Calculated properties

At the r²SCAN level, In2GaSn3 (space group C2/m) shows a mean Bader charge (In) of 0.14 e, a mean Bader charge (Ga) of -0.13 e and a mean Bader charge (Sn) of -0.05 e. According to r2SCAN+rVV10, monoclinic C7H5BrO2 (space group P21/c) has a mean Bader charge (C) of 0.21 e, a mean Bader charge (H) of 0.20 e, a mean Bader charge (O) of -1.21 e and a mean Bader charge (Br) of -0.05 e. According to r²SCAN, Rb2Zr(IO3)6 (space group R-3) has a mean Bader charge (Rb) of 0.90 e, a mean Bader charge (Zr) of 2.75 e, a mean Bader charge (I) of 2.71 e and a mean Bader charge (O) of -1.16 e. At the r2SCAN+rVV10 level, monoclinic Cr1 Sn1 Te3 (space group P21/m) shows a mean Bader charge (Cr) of 0.99 e, a mean Bader charge (Sn) of 0.72 e and a mean Bader charge (Te) of -0.57 e. At the r²SCAN level, Sc2Ga2Te (space group R-3m) shows a mean Bader charge (Sc) of 1.55 e, a mean Bader charge (Ga) of -0.88 e and a mean Bader charge (Te) of -1.34 e. According to r2SCAN+rVV10, orthorhombic Cs2 Te3 (space group Cmc21) has a mean Bader charge (Cs) of 0.76 e and a mean Bader charge (Te) of -0.50 e. At the r²SCAN level, Ba2AuSn2 (space group C2/m) shows a mean Bader charge (Ba) of 1.26 e, a mean Bader charge (Au) of -1.04 e and a mean Bader charge (Sn) of -0.74 e. At the r2SCAN+rVV10 level, monoclinic Ac2 Rb3 S6 Y1 (space group C2/m) shows a mean Bader charge (Rb) of 0.80 e, a mean Bader charge (Y) of 2.05 e, a mean Bader charge (Ac) of 2.06 e and a mean Bader charge (S) of -1.43 e. At the r²SCAN level, monoclinic Al2 Pd8 Sb1 (space group C2/m) shows a mean Bader charge (Pd) of -0.56 e, a mean Bader charge (Al) of 1.95 e and a mean Bader charge (Sb) of 0.59 e. At the r²SCAN level, SrMg2InSn (space group I4mm) shows a mean Bader charge (Sr) of 1.39 e, a mean Bader charge (Mg) of 1.40 e, a mean Bader charge (In) of -1.99 e and a mean Bader charge (Sn) of -2.20 e. According to r²SCAN, orthorhombic B4 Ti3 (space group Immm) has a mean Bader charge (Ti) of 1.39 e and a mean Bader charge (B) of -1.04 e. At the r²SCAN level, tetragonal As3 Be4 Fr1 (space group P4/mmm) shows a mean Bader charge (Fr) of 0.76 e, a mean Bader charge (Be) of 1.58 e and a mean Bader charge (As) of -2.37 e. At the r2SCAN+rVV10 level, tetragonal cesium strontium chloride shows a mean Bader charge (Cs) of 0.88 e, a mean Bader charge (Sr) of 1.62 e and a mean Bader charge (Cl) of -0.83 e. According to r2SCAN+U, trigonal Ni1 O8 Pd1 V2 (space group P-3m1) has a mean Bader charge (Ni) of 1.40 e, a mean Bader charge (Pd) of 1.64 e, a mean Bader charge (V) of 2.26 e and a mean Bader charge (O) of -0.95 e. At the r2SCAN+rVV10 level, orthorhombic Cs2 Ga1 Hg1 I3 (space group Immm) shows a mean Bader charge (Cs) of 0.82 e, a mean Bader charge (Hg) of -0.11 e, a mean Bader charge (Ga) of 0.59 e and a mean Bader charge (I) of -0.71 e. At the r2SCAN+U level, monoclinic Br2 Cl4 Rb2 U1 (space group C2/m) shows a mean Bader charge (Rb) of 0.89 e, a mean Bader charge (U) of 2.36 e, a mean Bader charge (Br) of -0.68 e and a mean Bader charge (Cl) of -0.70 e. At the r2SCAN+rVV10 level, tetragonal Au1 O2 Rb5 Se1 (space group P4/mmm) shows a mean Bader charge (Rb) of 0.79 e, a mean Bader charge (Au) of 0.05 e, a mean Bader charge (O) of -1.24 e and a mean Bader charge (Se) of -1.51 e. According to r²SCAN, orthorhombic Cu1 Si2 Sr1 (space group Pnma) has a mean Bader charge (Sr) of 1.34 e, a mean Bader charge (Cu) of -0.20 e and a mean Bader charge (Si) of -0.57 e. According to r²SCAN, monoclinic N2 O1 Zr2 (space group C2/m) has a mean Bader charge (Zr) of 2.43 e, a mean Bader charge (O) of -1.34 e and a mean Bader charge (N) of -1.76 e. According to r²SCAN, orthorhombic Au3 Ge5 Sr2 (space group Ibam) has a mean Bader charge (Sr) of 1.45 e, a mean Bader charge (Au) of -0.89 e and a mean Bader charge (Ge) of -0.05 e. According to r2SCAN+U+rVV10, rhombohedral Ag6 Cl12 Mn1 (space group R-3) has a mean Bader charge (Ag) of 0.78 e, a mean Bader charge (Mn) of 1.54 e and a mean Bader charge (Cl) of -0.52 e. At the r²SCAN level, orthorhombic Mg3 Nb2 O8 (space group Cmce) shows a mean Bader charge (Mg) of 1.77 e, a mean Bader charge (Nb) of 2.71 e and a mean Bader charge (O) of -1.34 e. According to r²SCAN, tetragonal Al4 Ni15 Si1 (space group P4/mmm) has a mean Bader charge (Ni) of -0.58 e, a mean Bader charge (Al) of 2.05 e and a mean Bader charge (Si) of 0.45 e. At the r2SCAN+rVV10 level, trigonal Cl6 Li1 Pb1 Sm1 (space group P-31c) shows a mean Bader charge (Li) of 0.92 e, a mean Bader charge (Pb) of 1.39 e, a mean Bader charge (Sm) of 2.14 e and a mean Bader charge (Cl) of -0.74 e.